Compound, Symmetry, Theory, Computed band gap Eg [eV]
Rb2InSbI6, R3, r2SCAN+rVV10, 0.36
RuPd4IrSi3, Amm2, HSE06, 0.00